{"compound": "orthorhombic AlF5Li2", "space_group": "Cmcm", "method": "r²SCAN", "minimum matching area on Ge(001) within 2% lattice mismatch [Å²]": 193, "in-plane strain for the best simple epitaxial match to the germanium (001) substrate [%]": 12.9}